First-principles data

1. BaIn2Mg6 (P4/mmm): r2SCAN meta-GGA interband part of Im ε(ω) at a photon energy of 0.5 eV 55, interband part of Im ε(ω) at a photon energy of 0.75 eV 38, interband part of Im ε(ω) at a photon energy of 1 eV 30, interband part of Im ε(ω) at a photon energy of 1.25 eV 55, interband part of Im ε(ω) at a photon energy of 1.5 eV 31, interband part of Im ε(ω) at a photon energy of 2 eV 18